cubic CsP2N3F2 (P4332); HSEsol; cell volume V 553.0 Å³; number of formula units Z 4
cubic Mg2CdH6 (Fm-3m); LDA; unit-cell volume 314.3 Å³; number of atoms in the cell 36
V5Si2P2 (Cmce); PBEsol; unit-cell volume 461.5 Å³; number of formula units Z 4
TlCrF3 (C2221); r2SCAN+U; unit cell volume (Z = 8) 652.4 Å³; volume per atom 16.31 Å³
WZ aluminum arsenide; r2SCAN; unit cell volume (Z = 2) 91.48 Å³; volume per atom 22.87 Å³
orthorhombic Ti3Mo2Si3 (Amm2); r2SCAN; cell volume 471.7 Å³; number of formula units Z 4
monoclinic Ba3RuO6 (C2/m); r2SCAN; unit cell volume (Z = 2) 333.5 Å³
monoclinic MgGa2Al2 (C2/c); r2SCAN; unit cell volume 355.0 Å³; number of atoms in the cell 20
orthorhombic Cd2PtO4 (Pbam); HSE06; conventional cell volume 170.5 Å³; number of formula units Z 2
cubic Sc3BSn (Pm-3m); PET-OMAD-S (machine-learned potential); volume of the unit cell (5 atoms) 97.43 Å³; volume per atom 19.49 Å³
orthorhombic La2Ni2Ga (Immm); PBEsol; unit cell volume (Z = 2) 197.0 Å³
tetragonal Zr2GeAs3 (P-4m2); PET-MAD-S 1.6 (machine-learned potential); unit-cell volume (6 atoms) 115.1 Å³